{"formula": "Ta2FeCoIr2Zn2", "sg": "P-4m2", "xc": "r2SCAN meta-GGA", "Ta 5d contribution to N(E_F) in states per eV per Ta atom": 0.31, "Fe 3d contribution to N(E_F) in states per eV per Fe atom": 1.17, "Co 3d contribution to N(E_F) in states per eV per Co atom": 0.33, "Ir 5d contribution to N(E_F) in states per eV per Ir atom": 0.29, "Zn 3d contribution to N(E_F) in states per eV per Zn atom": 0.012}
{"formula": "monoclinic Ge2Hf2Pd", "sg": "#12", "xc": "r2SCAN meta-GGA", "Hf 5d contribution to N(E_F) in states per eV per Hf atom": 0.77, "Pd 4d contribution to N(E_F) in states per eV per Pd atom": 0.21, "Ge 4s contribution to N(E_F) in states per eV per Ge atom": 0.010, "Ge 4p contribution to N(E_F) in states per eV per Ge atom": 0.15}